Within N12, IrLaMgSi<sub>2</sub> (I-4m2) is found to have a volume of the unit cell (10 atoms) of 178.1 Å³ and a volume per atom of 17.81 Å³. CdMgS<sub>3</sub>SeZn<sub>2</sub> (Cm) was studied in PET-OMAD-S (machine-learned potential), where its volume of the unit cell equals 353.8 Å³ and its number of formula units Z equals 2. In5P2As2Sb (Cm) was studied in DFT (r2SCAN), where its volume of the unit cell equals 571.1 Å³ and its number of formula units Z equals 2. CaOs2O6 (P42/mnm) was studied in DFT (r2SCAN), where its volume of the unit cell (18 atoms) equals 212.0 Å³.